{"formula": "ZnGeP2", "sg": "Fdd2", "xc": "r2SCAN meta-GGA", "absorption edge at α = 10 μm⁻¹ [eV]": 2.338, "reflectivity R(λ = 589 nm) [%]": 36.46, "index of refraction at 589 nm": 4.046, "index of refraction at 193 nm": 1.661, "k at 193 nm": 2.698, "experiment": "ZnGeP2 (I-42d): refractive index = 3.14 (at 2300 nm)"}
{"formula": "Zr3Co3GaSi2", "sg": "Pnma", "case": "(101) surface", "xc": "r2SCAN meta-GGA", "γ_surf [J/m^2]": 1.84}
{"formula": "C4H12Cu3Mo2N2O10", "sg": "P-1, triclinic", "xc": "r2SCAN+U+rVV10", "nearest-neighbour H–O distance [angstrom]": 0.98, "nearest-neighbour N–H distance [angstrom]": 1.03, "nearest-neighbour H–C distance [angstrom]": 1.09, "nearest-neighbour Mo–O distance [angstrom]": 1.72, "nearest-neighbour Cu–O distance [angstrom]": 1.90}
{"formula": "Ba6PtRu2O12Cl2", "sg": "P-3m1, trigonal", "xc": "r2SCAN meta-GGA", "2p-projected electron count per O site in the occupied bands": 5.0, "O 2p-band center vs. VBM (occupied states) [eV]": -2.95, "3p-projected electron count per Cl site in the occupied bands": 5.8, "Cl 3p-band center vs. VBM (occupied states) [eV]": -3.32}